ScCuPb in No. 216 by TM -> unit cell volume 244.5 Å³, number of formula units Z 4
FeCoPd2Mn2Ni2 in No. 10 by PBEsol (remark: doubtful) -> unit cell volume (16 atoms) 190.4 Å³